DFT results

Compound & Space group & Theory & Result \\
\hline
OsSbS & P21/c & r²SCAN & per-atom electron population of the occupied Os(5d) states 7.1; VBM-referenced center of mass of the occupied Os 5d partial DOS -2.56 eV; per-atom electron population of the occupied Sb(5s) states 1.6; VBM-referenced center of mass of the occupied Sb 5s partial DOS -9.32 eV; per-atom electron population of the occupied Sb(5p) states 3.1; VBM-referenced center of mass of the occupied Sb 5p partial DOS -3.37 eV \\
BaAuIn5 & P4/mmm & r²SCAN & per-atom electron population of the occupied In(5p) states 2.0; band center ε_5p − EF of occupied In states -2.87 eV \\
Li-natrolite (Li2Al2Si3O10·2H2O) & - & r²SCAN & per-atom electron population of the occupied O(2p) states 5.2; VBM-referenced center of mass of the occupied O 2p partial DOS -2.48 eV \\
BiCuP2O8 & P21/m & r²SCAN+U & per-atom electron population of the occupied P(3p) states 1.0; band center ε_3p − EF of occupied P states -5.49 eV; per-atom electron population of the occupied O(2p) states 5.0; band center ε_2p − EF of occupied O states -3.39 eV \\
La3P2Se & P-3m1 & r²SCAN+rVV10 & per-atom electron population of the occupied La(5d) states 2.0; per-atom electron population of the occupied La(4f) states 0.2; band center ε_4f − EF of occupied La states -2.37 eV; per-atom electron population of the occupied P(3p) states 3.8; band center ε_3p − EF of occupied P states -2.47 eV; per-atom electron population of the occupied Se(4p) states 4.6 \\
Bi12Rh4Ba & Im-3 & r²SCAN+rVV10 & per-atom electron population of the occupied Ba(5p) states 6.0; band center ε_5p − EF of occupied Ba states -14.53 eV; per-atom electron population of the occupied Rh(4d) states 8.4; band center ε_4d − EF of occupied Rh states -2.78 eV; per-atom electron population of the occupied Bi(6s) states 1.8; band center ε_6s − EF of occupied Bi states -11.23 eV \\
Zn3Cu2PtHf3 & P-62m & r²SCAN & per-atom electron population of the occupied Hf(5d) states 3.3; band center ε_5d − EF of occupied Hf states -2.29 eV; per-atom electron population of the occupied Pt(5d) states 9.1; band center ε_5d − EF of occupied Pt states -3.83 eV; per-atom electron population of the occupied Cu(3d) states 9.6; band center ε_3d − EF of occupied Cu states -3.71 eV \\
ordered YCu2Sn0.5Ge1.5 & P-4m2 & r²SCAN & per-atom electron population of the occupied Sn(5p) states 2.9; band center ε_5p − EF of occupied Sn states -3.98 eV; per-atom electron population of the occupied Ge(4s) states 1.4; band center ε_4s − EF of occupied Ge states -9.00 eV; per-atom electron population of the occupied Ge(4p) states 3.3; band center ε_4p − EF of occupied Ge states -3.33 eV \\
Ga2Zn9Y3 & Immm & r²SCAN & per-atom electron population of the occupied Ga(4p) states 3.3; band center ε_4p − EF of occupied Ga states -3.00 eV \\
LaMgAgGa & F-43m & r²SCAN & per-atom electron population of the occupied Ga(4s) states 1.3; band center ε_4s − EF of occupied Ga states -6.04 eV; per-atom electron population of the occupied Ga(4p) states 2.5; band center ε_4p − EF of occupied Ga states -1.83 eV \\
LaAcCuS4 & P21/m & r²SCAN & per-atom electron population of the occupied Ac(5f) states 0.4; band center ε_5f − EF of occupied Ac states -2.74 eV; per-atom electron population of the occupied S(3p) states 4.6; band center ε_3p − EF of occupied S states -3.18 eV \\
AgPtBa & P-6m2 & r²SCAN & per-atom electron population of the occupied Ba(5p) states 6.0; band center ε_5p − EF of occupied Ba states -13.44 eV; per-atom electron population of the occupied Pt(5d) states 9.5; band center ε_5d − EF of occupied Pt states -2.07 eV; per-atom electron population of the occupied Ag(4d) states 9.9; band center ε_4d − EF of occupied Ag states -4.77 eV \\
C12H12Cl2CuN4O10 & P-1 & r²SCAN+rVV10 & per-atom electron population of the occupied N(2p) states 3.8; VBM-referenced center of mass of the occupied N 2p partial DOS -5.56 eV; per-atom electron population of the occupied H(1s) states 0.6; VBM-referenced center of mass of the occupied H 1s partial DOS -6.64 eV; per-atom electron population of the occupied Cl(3p) states 1.4; VBM-referenced center of mass of the occupied Cl 3p partial DOS -8.00 eV \\
MgRaSi & P4/nmm & r²SCAN & per-atom electron population of the occupied Si(3p) states 4.4; band center ε_3p − EF of occupied Si states -1.67 eV \\
In2SnSe4 & C2/m & r²SCAN+rVV10 & per-atom electron population of the occupied In(5s) states 1.0; band center ε_5s − EF of occupied In states -6.50 eV; per-atom electron population of the occupied In(5p) states 1.6; per-atom electron population of the occupied Sn(5s) states 1.9; band center ε_5s − EF of occupied Sn states -6.06 eV; per-atom electron population of the occupied Sn(5p) states 1.7 \\
C12H11Br4NO2 & P21 & r²SCAN+rVV10 & per-atom electron population of the occupied C(2p) states 2.6; VBM-referenced center of mass of the occupied C 2p partial DOS -4.69 eV; per-atom electron population of the occupied H(1s) states 0.7; VBM-referenced center of mass of the occupied H 1s partial DOS -4.91 eV; per-atom electron population of the occupied O(2p) states 4.5; VBM-referenced center of mass of the occupied O 2p partial DOS -3.40 eV \\
V2RuIr & Immm & r²SCAN & per-atom electron population of the occupied V(3d) states 3.8; band center ε_3d − EF of occupied V states -2.39 eV; per-atom electron population of the occupied Ru(4d) states 7.3; band center ε_4d − EF of occupied Ru states -2.89 eV; per-atom electron population of the occupied Ir(5d) states 7.9; band center ε_5d − EF of occupied Ir states -3.71 eV \\
MgAg2F4 & Cmmm & r²SCAN & per-atom electron population of the occupied Ag(4d) states 9.9; VBM-referenced center of mass of the occupied Ag 4d partial DOS -0.98 eV; per-atom electron population of the occupied F(2p) states 5.8; VBM-referenced center of mass of the occupied F 2p partial DOS -3.55 eV \\
NbAg2KSe4 & Ama2 & r²SCAN+rVV10 & per-atom electron population of the occupied K(3p) states 6.0; VBM-referenced center of mass of the occupied K 3p partial DOS -14.15 eV; per-atom electron population of the occupied Ag(4d) states 9.7; VBM-referenced center of mass of the occupied Ag 4d partial DOS -3.93 eV; per-atom electron population of the occupied Nb(4d) states 4.1; VBM-referenced center of mass of the occupied Nb 4d partial DOS -2.90 eV \\
Co2La6Ge & Immm & r²SCAN & per-atom electron population of the occupied La(5d) states 2.3; band center ε_5d − EF of occupied La states -1.55 eV; per-atom electron population of the occupied La(4f) states 0.2; band center ε_4f − EF of occupied La states -1.29 eV; per-atom electron population of the occupied Co(3d) states 7.9; band center ε_3d − EF of occupied Co states -1.65 eV \\
Ga3Pd4Mg & R-3m & r²SCAN & per-atom electron population of the occupied Pd(4d) states 9.4; band center ε_4d − EF of occupied Pd states -3.66 eV; per-atom electron population of the occupied Ga(4s) states 1.1; band center ε_4s − EF of occupied Ga states -7.54 eV; per-atom electron population of the occupied Ga(4p) states 2.3; band center ε_4p − EF of occupied Ga states -3.93 eV \\
IrLa2Si2 & C2/m & r²SCAN & per-atom electron population of the occupied Si(3p) states 2.9; band center ε_3p − EF of occupied Si states -2.65 eV \\
GaPtNiTi & I-4m2 & r²SCAN & per-atom electron population of the occupied Ga(4s) states 1.2; band center ε_4s − EF of occupied Ga states -7.74 eV; per-atom electron population of the occupied Ga(4p) states 2.7; band center ε_4p − EF of occupied Ga states -3.96 eV \\
Bi2Zn2Sr & P-3m1 & r²SCAN+rVV10 & per-atom electron population of the occupied Zn(3d) states 10; band center ε_3d − EF of occupied Zn states -7.63 eV; per-atom electron population of the occupied Bi(6s) states 1.8; band center ε_6s − EF of occupied Bi states -11.24 eV; per-atom electron population of the occupied Bi(6p) states 4.7; band center ε_6p − EF of occupied Bi states -2.54 eV \\